Computed values

C₁₄H₈CdN₄O₄ in P2₁/c | r2SCAN+rVV10 | C46: -10.7 GPa
SnMn₄Se₈ in R-3m | r²SCAN | C11: 85.5 GPa | C12: 22.3 GPa | C13: 17.2 GPa | C33: 39.1 GPa | C44: 19.6 GPa | C14: -3.8 GPa
Rh2Zn3 in P4/m | r²SCAN | C11: 250 GPa | C12: 114 GPa | C13: 142 GPa | C33: 217 GPa | C44: 108 GPa | C66: 52.9 GPa
C₃₂H₃₀Cu₂N₆O₆ in P-1 | r2SCAN+rVV10 | C24: 1.7 GPa | C25: 1.6 GPa | C26: 6.4 GPa | C34: -2.2 GPa | C35: 9.1 GPa | C36: -3.1 GPa